{"compound": "CuAuO2", "space_group": "R-3m", "method": "DFT-r2SCAN", "unit cell volume (hexagonal axes) [Å³]": 170.3, "number of formula units Z": 3}
{"compound": "Pu3Si2", "space_group": "P4/mbm", "method": "DFT-r2SCAN", "unit cell volume [Å³]": 234.1, "number of formula units Z": 2}
{"compound": "Mn3Ni2O8", "space_group": "Pmn2_1", "method": "r²SCAN+U+rVV10", "unit cell volume (Z = 2) [Å³]": 256.9, "volume per atom [Å³]": 9.880}
{"compound": "Ni2ScSn2Ta", "space_group": "R3m", "method": "DFT-r2SCAN", "unit cell volume (hexagonal axes) [Å³]": 327.1, "number of formula units Z": 3}
{"compound": "CdCl2-type NiCl2", "space_group": "R-3m", "method": "r²SCAN-L", "unit cell volume (hexagonal axes, Z = 3) [Å³]": 187.9}
{"compound": "Ir3ZnGa2", "space_group": "P4/mmm", "method": "PET-MAD-S 1.6 (machine-learned potential)", "unit cell volume [Å³]": 81.98, "number of atoms in the cell": 6}
{"compound": "AlBi2LuO6", "space_group": "P4/mmm", "method": "DFT-PBEsol", "unit cell volume [Å³]": 127.6, "number of formula units Z": 1, "volume per atom [Å³]": 12.76}
{"compound": "ZrFeP", "space_group": "Pnma", "method": "DFT-r2SCAN", "unit cell volume (12 atoms) [Å³]": 174.7}
{"compound": "TiCu3", "space_group": "P63/mmc", "method": "DFT-PBEsol", "unit cell volume (8 atoms) [Å³]": 100.8}
{"compound": "Cs2MnO3", "space_group": "Imma", "method": "r²SCAN+U", "unit cell volume (Z = 4) [Å³]": 504.2}
{"compound": "BaMgTaN3", "space_group": "I4mm", "method": "DFT-r2SCAN", "unit cell volume [Å³]": 174.2, "number of atoms in the cell": 12}
{"compound": "C22H34N2Ni2O20", "space_group": "P-1", "method": "r²SCAN+rVV10", "unit cell volume (80 atoms) [Å³]": 686.4}